formula, space group, expt., functional, remark, formation enthalpy [eV atom⁻¹]
tetragonal terbium nickel antimonide TbNiSb2, P4/nmm, -, DFT-r2SCAN, -, -0.8
triclinic strontium calcium gallium phosphide Sr2CaGa2P4, P1, -, DFT-HSE06, -, -1.0
rhombohedral SrCu2Ag intermetallic, R3m, -, DFT-r2SCAN, -, -0.1
AuScTe3, C2/m, -, r2SCAN+rVV10, -, -0.7
RbPrSe4, I4/mcm, -, r2SCAN+rVV10, -, -1.4
orthorhombic PbHg4SeTe4, Imm2, -, DFT-r2SCAN, -, -0.2
LaPr2NdN4, P2/m, -, DFT-r2SCAN, -, -1.5
GdSeI, Pmmn, -, r2SCAN+rVV10, -, -1.9
TiNi4Rh, P6/mmm, -, DFT-r2SCAN, -, -0.3
cubic LaPdBi intermetallic, F-43m, -, DFT-r2SCAN, -, -1.1
orthorhombic nickel chromium selenide Ni2CrSe4, Imma, -, DFT-r2SCAN, -, -0.5
monoclinic potassium lead sulfide K3PbS3, C2/m, -, r2SCAN+rVV10, -, -1.0
orthorhombic Ca2Pd2In intermetallic, Immm, -, PET-OMAD-S (machine-learned potential), -, -0.7
hexagonal BaHfAu2Ga2 intermetallic, P-6m2, -, DFT-r2SCAN, -, -0.7
monoclinic titanium tin sulfide Ti3Sn5S12, Pm, -, r2SCAN+rVV10, -, -1.0
triclinic AgIn7V7O28(ClO4), P1, -, r2SCANh, -, -2.0
orthorhombic ScCo2SiC, Cmcm, -, DFT-r2SCAN, -, -0.5
tetragonal vanadium germanide V5Ge3, I4/mcm, "formation enthalpy -331.8 kJ/mol (tetragonal, 298 K)", BEEF-vdW, -, -0.3
triclinic yttrium copper oxide Y3CuO6, P-1, -, r2SCAN+D3(BJ)-ATM, -, -3.1
Ir5Pt3, P4/mmm, -, vdW-DF3-opt2, -, 0.1
cubic Fe2MnGa intermetallic, Fm-3m, -, PBE+D3, -, -0.1
cubic double perovskite barium zinc tungstate, -, -, r2SCANh, -, -2.7
tetragonal lutetium osmium silicide LuOsSi3, I4mm, -, optPBE-vdW, -, -0.4
Sc4Ag4AlIn3, Imm2, -, DFT-r2SCAN, -, -0.4
monoclinic Mg2Si2SbPAs2, C2, -, AM05, doubtful: it includes the strain energy of another functional's geometry, -0.2
Ba2TiSnO6, P4/mmm, -, DFT-r2SCAN, -, -2.9
monoclinic Mg5InAl intermetallic, C2/c, -, DFT-r2SCAN, -, 0.0
cubic radium strontium ruthenium oxide Ra2SrRuO6, Fm-3m, -, DFT-r2SCAN, -, -2.3
rhombohedral In3Ga4P4As3, R3m, -, DFT-HSE06, -, -0.4
tetragonal strontium nickel aluminum silicide SrNiAl4Si2, P4/mmm, -, DFT-r2SCAN, -, -0.4
tetragonal RbNa2AsO4, I-42m, -, DFT-r2SCAN, -, -1.9
tetragonal rubidium strontium uranium oxide RbSrUO4, I4mm, -, r2SCAN+U, -, -3.1